Calculated properties

Y6Zn4GaSn (space group C2/m); HSE06; density of states within about 0.4 eV of the Fermi level 0.472 states/eV per atom
SrMnIn3 (space group Pm-3m), +2% strain along the [001] axis, no transverse cell relaxation; r2SCAN+rVV10; largest spin moment on one atom 3.254 μB
V2AtCl5 (space group Pm); r2SCAN+U+rVV10; magnetic moment 0.00 μB/atom
wurtzite GaN (space group P63mc), Sn on Ga's site next to a vacancy of N; HSE06; transition level above valence band (+2/+1) 2.50 eV; transition level below conduction band (+2/+1) 0.70 eV; transition level above valence band (+1/0) 2.56 eV; transition level below conduction band (+1/0) 0.64 eV
CsLiBr2 (space group P4/nmm); r2SCAN+rVV10 and r2SCAN; electron Frohlich coupling 3.15; electron polaron binding 74 meV; electron polaron mass 0.70 m_e; mean longitudinal polar phonon 23 meV
K2SnH6 (space group Fm-3m); r2SCAN with the gap of HSE06, with independent particles; film's extinction coefficient k at 193 nm 1.30; film's refractive index n at 193 nm 2.64
Ra2InO3Cl (space group P4/nmm); r2SCAN shifted to the HSE06 gap; onset of direct absorption at 1 per μm 3.58 eV; computed onset above band gap 0.62 eV; onset of direct absorption at 10 per μm 4.17 eV; direct absorption at 589 nm 0.00 per μm; efficiency of an ideal solar cell 0.5 μm thick by direct absorption 0.8 %
cadmium carbodiimide (space group I-42d); LDA; formation energy -0.02 eV/atom
Sc4CuGa3 (space group Pmm2); r²SCAN; electrons per atom (filled shells, Ga 4p) 2.6; band centre from the Fermi level (filled shells, Ga 4p) -2.39 eV
Ba2Lu2O5 (space group P4/mmm); r²SCAN; bulk modulus 105 GPa
YBiO4 (space group P2_1/c), conduction-band electrons; r2SCAN + spin-orbit coupling; Seebeck coefficient at 900 K (doping 1e+18 per cm³) -545 μV/K; Seebeck coefficient at 900 K (doping 1e+19 per cm³) -349 μV/K; Seebeck coefficient at 900 K (doping 1e+20 per cm³) -170 μV/K; Seebeck coefficient at 900 K (doping 1e+21 per cm³) -60 μV/K
GeIrF6 (space group P3); MS-B86bl (remark: doubtful: it includes the strain energy of another functional's geometry); energy relative to the R-3 order -81.14 meV/atom